| formula | space group | functional | remark | p-type doping limit above the VBM [eV] | n-type doping limit below the CBM [eV] |
|---|---|---|---|---|---|
| karrooite (magnesium dititanate) | - | r²SCAN with HSE06 band edges | only lower bounds | 2.40 | 0.01 |
| ScAl7N8 | Cm, No. 8 | r²SCAN with HSE06 band edges | only lower bounds | 0.69 | -0.08 |
| MgBeSn2P4 | I-4 | r²SCAN with HSE06 band edges | - | 0.59 | 0.23 |